Simulation summary

[r²SCAN] Re3HfN6 in P63/mcm: unit cell volume = 227.4 Å³, number of formula units Z = 2
[r²SCAN] Sn2ZnTm in P4/nmm: volume of the unit cell = 180.2 Å³, number of atoms in the cell = 8
[r²SCAN] V3PO7 in R3m: volume of the unit cell (hexagonal axes, 33 atoms) = 383.7 Å³
[HISS] Pd2PtAl in C2/m: unit-cell volume (Z = 2) = 115.6 Å³, volume per atom = 14.45 Å³
[r2SCAN+D3(BJ)-ATM] Lu2SbTe in C2/m: cell volume = 219.2 Å³, number of formula units Z = 2, volume per atom = 27.39 Å³
[MACE-MPA-0 (machine-learned potential)] Ga6N2P3As in P3m1: unit cell volume (Z = 1) = 217.0 Å³, volume per atom = 18.08 Å³
[r2SCAN+rVV10] PbAlSbO6 in P312: volume of the unit cell (Z = 1) = 114.2 Å³
[SevenNet-l3i5+D3(BJ) (machine-learned potential)] SnZrHf2S8 in P1: conventional cell volume (24 atoms) = 528.3 Å³
[r²SCAN] BiSn3Na3Sb2 in P63mc: unit-cell volume (18 atoms) = 583.2 Å³
[r²SCAN] Cu2O in Fm-3m: cell volume V = 132.0 Å³, number of formula units Z = 4
[r²SCAN] CrGaSe3 in Pnma: unit cell volume = 482.6 Å³, number of formula units Z = 4
[r²SCAN] Ni6FeIr in P-3m1: cell volume (16 atoms) = 180.4 Å³